Calculated properties

r2SCAN run on Al₅GaSbAs₅ (P3m1) finished: conventional cell volume = 286.9 Å³, number of atoms in the cell = 12
PBE run on Sn₄S₆TeSe (R3m) finished: volume of the conventional unit cell (hexagonal axes) = 958.9 Å³, number of atoms in the cell = 36